DFT results

1. orthorhombic BaF2 [Pnma], at 300 K: r2SCAN 50% quantile of the κ_L-weighted phonon frequency distribution for a 100 nm grain size 54 cm⁻¹, 90% quantile of the κ_L-weighted phonon frequency distribution for a 100 nm grain size 175 cm⁻¹
2. GdNaGe2O6 [C2/c]: r2SCAN MFA critical temperature T_c 7.3 K, Curie–Weiss temperature -7.3 K, magnon bandwidth 0.54 meV, fastest spin-wave speed 0.23 km/s, minimum magnon velocity v_min 0.04 km/s
3. CuRhSr [Imma]: r2SCAN ε_2 at 3 eV excluding the intraband (Drude) term 9.6, ε_2 at 5 eV excluding the intraband (Drude) term 5.8
4. ordered BeZn2STe1.5Se0.5 [C2]: PBEsol ε(0) 10.6
5. Ir6YSi4 [P-6m2]: r2SCAN avg. Bader vol. (Y) 13.7 Å^3, avg. Bader vol. (Ir) 18.7 Å^3, avg. Bader vol. (Si) 8.9 Å^3
6. Pt3Rh12Fe [P4/mmm]: r²SCAN + spin-orbit coupling magnetocrystalline anisotropy constant 0.47 MJ/m³, MAE 0.65 meV per magnetic atom, spin-only saturation magnetization μ₀M_s 0.16 T
7. Mn2BaSb2 [I4/mmm]: r2SCAN heat of formation -0.75 eV atom⁻¹
8. Sr2SF2 [P-3m1]: vdW-DF-C09 (remark: doubtful) harmonic mean of the directional hole effective masses 1.429 m_e
9. stannite-type ZnCu2GeS4: WC (remark: doubtful: it includes the strain energy of another functional's geometry) heat of formation -0.45 eV atom⁻¹
10. Ni2Pt5 [I4/mmm], +1% axial strain in the [110] direction: MEAM (force field) E_strained − E_unstrained 0.712 meV atom⁻¹, uniaxial stress σ (positive in tension) 1.655 GPa
11. Al4Sc3YSi4 [Cm]: HSE06 heat of formation -0.64 eV atom⁻¹
12. C2/c Pd5B2(11-1) on Fm-3m LaN(100): r²SCAN+rVV10 minimum distance across the interface d_min 2.10 Å, interface dipole 2.09 eV